Na<sub>3</sub>NdHo<sub>2</sub>Se<sub>6</sub> in C2/m / r2SCAN+rVV10 / cell volume V: 611.3 Å³ / number of formula units Z: 2
NaC in Immm / r2SCAN+D3(BJ) / unit cell volume: 137.6 Å³ / number of atoms in the cell: 8
Ta4V4Pd in Cm / HSE06 hybrid DFT / unit-cell volume (18 atoms): 279.4 Å³ / volume per atom: 15.52 Å³
ZrAs<sub>2</sub>O<sub>7</sub> in Pnnm / r2SCAN meta-GGA / cell volume: 357.2 Å³ / number of formula units Z: 2 / volume per atom: 17.86 Å³